Formula  Space group  Case  Functional  Result
Fe-Al compound Fe4Al3  I4/mmm  [001] axis strained uniaxially by +4.5%  PET-OMat-S (machine-learned potential)  lowest zone-center optical phonon frequency (negative if imaginary) 115.4 cm⁻¹
Zr-Ir-Pd compound Zr6IrPd  I4/mmm  -  DFT-PBEsol  lowest zone-center optical phonon frequency (negative if imaginary) 60.74 cm⁻¹; phonon-induced electrical resistivity parallel to the basal plane at room temperature 44.27 μΩ·cm; e-ph resistivity at room temperature (I ∥ c) 51.40 μΩ·cm; electron-phonon coupling constant λ 0.698; mean free path of electrons at room temperature 3.314 nm